Calculated properties

AM05 gives CsLiTeO4 (space group F-43m) a volume of the conventional unit cell of 637.0 Å³, a number of atoms in the cell of 28 and a volume per atom of 22.75 Å³. r2SCAN meta-GGA predicts that fcc Ni has a unit-cell volume of 42.24 Å³, a number of atoms in the cell of 4 and a volume per atom of 10.56 Å³. r2SCAN meta-GGA gives Ag2RuF6 (space group P4/mnc) a unit cell volume of 264.1 Å³, a number of formula units Z of 2 and a volume per atom of 14.67 Å³. DFT (PBEsol) predicts that V2Pt3Zn (space group P4/mmm) has a unit cell volume (6 atoms) of 82.88 Å³. r2SCAN meta-GGA gives LaRuH6 (lanthanum ruthenium hydride) (space group P2/c) a cell volume (16 atoms) of 149.0 Å³ and a volume per atom of 9.310 Å³. r²SCAN+rVV10 predicts that ScZr3C3 (space group C2/m) has a volume of the conventional unit cell (84 atoms) of 1255 Å³ and a volume per atom of 14.94 Å³. SG4 predicts that HfZrNi4Al2 intermetallic (space group P-6m2) has a volume of the unit cell of 113.3 Å³ and a number of formula units Z of 1. DFT (PBEsol) gives Sc2InGaN4 (scandium indium gallium nitride) (space group P4mm) a volume of the conventional unit cell of 89.35 Å³ and a number of atoms in the cell of 8. PET-OMat-S (machine-learned potential) gives Fe2Co4InSi (space group R-3m) a unit cell volume (hexagonal axes, 24 atoms) of 293.3 Å³. PET-OMat-S+D3(BJ) (machine-learned potential) gives SnCl4 (space group P2/c) a volume of the unit cell (10 atoms) of 273.3 Å³. DFT (PBEsol) predicts that Sr3CaZr4O12 (strontium calcium zirconium oxide) (space group Pm) has a unit cell volume of 269.7 Å³ and a number of atoms in the cell of 20. rev-vdW-DF2 gives K2CuBiCl6 (potassium copper bismuth chloride) (space group Fm-3m) a volume of the conventional unit cell of 1125 Å³ and a number of formula units Z of 4. MACE-MPA-0 (machine-learned potential) gives Sr2BiNbO6 (strontium bismuth niobium oxide) (space group Pmm2) a unit cell volume (10 atoms) of 175.3 Å³ and a volume per atom of 17.53 Å³. r²SCAN+rVV10 predicts that Co2GeTe5 (space group P2/m) has a volume of the conventional unit cell (32 atoms) of 773.4 Å³. DFT (PBEsol) gives Cd4Cu2S5O (space group C2/m) a unit cell volume of 425.9 Å³ and a number of atoms in the cell of 24. OFR2 predicts that Pd4Au3In2 intermetallic (space group C2/m) has a conventional cell volume of 297.2 Å³ and a number of formula units Z of 2. r2SCAN meta-GGA gives Li2VO2 (space group P-3m1) a unit cell volume (Z = 1) of 43.15 Å³. PBE+U predicts that Fe4TiGeO8 (space group I-4m2) has a cell volume V of 316.1 Å³ and a number of atoms in the cell of 28. r2SCAN meta-GGA predicts that TiSn (space group I4/mmm) has a volume of the unit cell of 173.0 Å³ and a number of atoms in the cell of 8. DFT (PBEsol) gives Ir3Ni (space group I4/mmm) a volume of the unit cell of 105.8 Å³ and a number of atoms in the cell of 8. r²SCAN-L gives Ag2ScGaSSe3 (space group P1) a cell volume V of 203.6 Å³ and a number of atoms in the cell of 8. MACE-MPA-0+D3(BJ) (machine-learned potential) gives Cs4SnPb3Br12 (cesium tin lead bromide) (space group I4/m) a volume of the unit cell (40 atoms) of 1596 Å³. DFT-LDA predicts that MnZn3 intermetallic (space group Pm-3m) (remark: not the ground state; doubtful) has a volume of the conventional unit cell (Z = 1) of 48.76 Å³. r²SCAN+D3(BJ) gives SnS2 (tin sulfide) (space group Fd-3m) a unit cell volume (48 atoms) of 1110 Å³. DFT (PBEsol) predicts that cinnabar (HgS) (space group P3221) has a unit cell volume (6 atoms) of 140.0 Å³ and a volume per atom of 23.33 Å³. MACE-MPA-0 (machine-learned potential) gives TaAl2 (space group P6222) a unit-cell volume (Z = 3) of 149.1 Å³ and a volume per atom of 16.57 Å³. r2SCAN meta-GGA predicts that SrCaP2 (strontium calcium phosphide) (space group P-62m) has a conventional cell volume of 315.1 Å³ and a number of formula units Z of 3. DFT-LDA gives Ta2WRu intermetallic (space group Fm-3m) a conventional cell volume (16 atoms) of 250.2 Å³ and a volume per atom of 15.64 Å³. r2SCAN meta-GGA predicts that VPtSi (space group Pnma) has a cell volume (12 atoms) of 172.8 Å³. MACE-MPA-0 (machine-learned potential) gives BaCaZr2O6 (barium calcium zirconium oxide) (space group Imm2) a volume of the conventional unit cell of 289.9 Å³ and a number of formula units Z of 2. DFT (PBE) gives full-Heusler LiIrGa2 a unit-cell volume of 227.5 Å³, a number of atoms in the cell of 16 and a volume per atom of 14.22 Å³. r2SCAN meta-GGA gives RbBF4 (space group F-43m) a conventional cell volume (Z = 4) of 397.2 Å³.